Computed values

formula	theory	remark	vibrational entropy at 300 K [k_B per atom]	zero-point energy [meV/atom]
amorphous C0.66H0.26Si0.08 (density 2.274 g/cm³)	r2SCAN+rVV10	a learned potential made the glass	0.717	193